{"formula": "TlMgInI2Br4", "sg": "C2", "case": "on the lattice of TlCdInI2Br4", "xc": "r2SCAN", "lowest ω_opt(Γ) (< 0 if imaginary) [1/cm]": 27.38, "mean electronic dielectric constant ε∞": 3.807, "n∞ (orientational average)": 1.951}
{"formula": "VRh", "sg": "#65", "xc": "SevenNet-l3i5 (machine-learned potential)", "lowest ω_opt(Γ) (< 0 if imaginary) [1/cm]": 80.26}
{"formula": "In3Te4", "sg": "#166", "case": "uniaxially strained by -1.5% along [1-100]", "xc": "r²SCAN+D3(BJ)", "lowest ω_opt(Γ) (< 0 if imaginary) [1/cm]": 14.52}
{"formula": "HfPd2Ag", "sg": "P4/mmm", "xc": "HISS", "lowest ω_opt(Γ) (< 0 if imaginary) [1/cm]": 34.53}
{"formula": "Hf2ZrC2N", "sg": "#156", "xc": "PBEsol", "lowest ω_opt(Γ) (< 0 if imaginary) [1/cm]": 114.9}
{"formula": "CsRbBr2F2", "sg": "#107", "case": "external pressure of 2 GPa", "xc": "PBEsol", "lowest ω_opt(Γ) (< 0 if imaginary) [1/cm]": 35.03, "mean electronic dielectric constant ε∞": 3.075, "n∞ (orientational average)": 1.754, "birefringence (ne − no)": 0.438}
{"formula": "ZnInAlS4", "sg": "#82", "case": "under biaxial strain of +1.5% in the (100) plane", "xc": "PBEsol", "lowest ω_opt(Γ) (< 0 if imaginary) [1/cm]": 88.16, "mean electronic dielectric constant ε∞": 5.795, "n∞ (orientational average)": 2.407}
{"formula": "Y2IrCuC", "sg": "#123", "xc": "PBEsol", "lowest ω_opt(Γ) (< 0 if imaginary) [1/cm]": 17.36}
{"formula": "cristobalite-type boron arsenate", "sg": "#82", "xc": "PBEsol", "lowest ω_opt(Γ) (< 0 if imaginary) [1/cm]": 203.3, "κl,avg (300 K) [W m-1 K-1]": 34.88, "300 K lattice thermal conductivity (LTC) transverse to the c axis [W m-1 K-1]": 36.49, "lattice thermal conductivity κL along c at 300 K [W m-1 K-1]": 31.65, "orientation-averaged phonon thermal conductivity at 300 K for isotopically pure material [W m-1 K-1]": 34.96}
{"formula": "Ti2Ir2Co2ZnAl", "sg": "#115", "xc": "PBEsol", "lowest ω_opt(Γ) (< 0 if imaginary) [1/cm]": 104.5}
{"formula": "CdPbF6", "sg": "R-3", "case": "on the lattice of CdRhF6", "xc": "SevenNet-l3i5 (machine-learned potential)", "lowest ω_opt(Γ) (< 0 if imaginary) [1/cm]": 80.39}
{"formula": "CaPtPb2O6", "sg": "#65", "case": "external pressure of 5 GPa", "xc": "r2SCAN", "lowest ω_opt(Γ) (< 0 if imaginary) [1/cm]": 73.74}
{"formula": "B4PAsSb2", "sg": "#25", "case": "external pressure of 4 GPa", "xc": "PBEsol", "lowest ω_opt(Γ) (< 0 if imaginary) [1/cm]": 107.8}
{"formula": "SrGeSSe", "sg": "#123", "xc": "PET-OMat-S (machine-learned potential)", "lowest ω_opt(Γ) (< 0 if imaginary) [1/cm]": -185.4}
{"formula": "BeMg3TeS3", "sg": "R3m", "xc": "PBEsol", "lowest ω_opt(Γ) (< 0 if imaginary) [1/cm]": 87.55, "mean electronic dielectric constant ε∞": 5.013, "n∞ (orientational average)": 2.239}
{"formula": "B6N2P2SbAs", "sg": "#1", "xc": "r2SCAN", "lowest ω_opt(Γ) (< 0 if imaginary) [1/cm]": 162.6}